Formula & Space group & Theory & Calculated band gap [eV] \\
\hline
Ga2 Nb1 Rh3 & P4/mmm, #123 & HSEsol & 0.0 \\